DFT results

When LaGa2 (space group P6/mmm) is calculated with PW91, the volume of the conventional unit cell (Z = 1) is 72.20 Å³. When rock-salt EuTe is calculated with revPBE+D3, the unit cell volume is 262.2 Å³, the number of formula units Z is 4 and the volume per atom is 32.78 Å³. When ordered TaW0.5Mo0.5P2 (space group P3m1) is calculated with r²SCAN, the volume of the unit cell (8 atoms) is 120.5 Å³. We ran TM on BaNi3Ag2 (space group P6/mmm) and found that its unit cell volume is 104.3 Å³ and its number of formula units Z is 1. We ran WC on CuIn (space group R-3m) and found that its volume of the unit cell (hexagonal axes, Z = 3) is 105.1 Å³ and its volume per atom is 17.52 Å³. We ran HSEsol on TlPbI3 (space group Cmcm) and found that its unit-cell volume (20 atoms) is 803.2 Å³ and its volume per atom is 40.16 Å³. We ran GGA-PBE on SrLaCu2O4 (space group I-42m) and found that its unit cell volume (16 atoms) is 218.6 Å³. We ran GGA-PBEsol on Pt2CuZn (space group P4/mmm) and found that its unit cell volume is 54.39 Å³ and its number of atoms in the cell is 4. We ran PET-OMAD-S (machine-learned potential) on Ga5N2P2As (space group R3m) and found that its unit cell volume (hexagonal axes) is 505.5 Å³ and its number of formula units Z is 3. We ran HSE on Sb4N6Se (space group Pnnm) and found that its unit cell volume is 474.7 Å³ and its number of formula units Z is 2. When RbK3Na4S4 (space group I4mm) is calculated with AM05, the cell volume is 638.0 Å³ and the number of formula units Z is 2. When BaUO3 (space group Imma) is calculated with r²SCAN, the conventional cell volume (20 atoms) is 345.0 Å³. When Mg2Nb3W5 (space group Cmme) is calculated with r²SCAN, the unit cell volume is 2765 Å³ and the number of atoms in the cell is 160. When ZrInAl2 (space group I-4m2) is calculated with SCAN, the cell volume (Z = 2) is 150.2 Å³. When NaIn2I2Cl (space group C2/c) is calculated with r²SCAN, the volume of the unit cell is 817.9 Å³ and the number of atoms in the cell is 24. When Ba2RhZnSe6 (space group Fm-3m) is calculated with r²SCAN, the volume of the conventional unit cell (40 atoms) is 1026 Å³ and the volume per atom is 25.65 Å³.